Calculated properties

Compound, Space group, Functional, Result
In2SnS4, #63, DFT-PBEsol, unit cell volume 605.5 Å³; number of formula units Z 4; volume per atom 21.63 Å³
Mg6HfN2, #164, DFT-r2SCAN, cell volume V (9 atoms) 156.4 Å³; volume per atom 17.38 Å³